Calculated properties

According to r2SCAN, Ga$_3$ZnCa$_2$ (space group Cm) has an elastic constant (C44) of 49.8 GPa, an elastic constant (C55) of 36.9 GPa, an elastic constant (C66) of 48.3 GPa, an elastic constant (C15) of 0.7 GPa, an elastic constant (C25) of 6.3 GPa and an elastic constant (C35) of 1.7 GPa.